First-principles data

[r2SCAN+rVV10] Rb₂KGaAs₂ [No. 72]: magnitude of e²qQ/h at the K site = 5.22 MHz, highest-frequency K NQR line = 2.74 MHz, principal component of the electric field gradient at the gallium site = 0.67 ×10²¹ V/m², EFG asymmetry parameter η at the Ga site = 0.85, magnitude of e²qQ/h at the Ga site = 2.75 MHz, highest-frequency Ga NQR line = 1.53 MHz
[r2SCAN+rVV10] Cs₂RbPb₂Cl₇ [No. 139]: magnitude of e²qQ/h at the Rb site = 2.24 MHz, highest-frequency Rb NQR line = 1.12 MHz, principal component of the electric field gradient at the lead site = -4.39 ×10²¹ V/m², EFG asymmetry parameter η at the Pb site = 0.00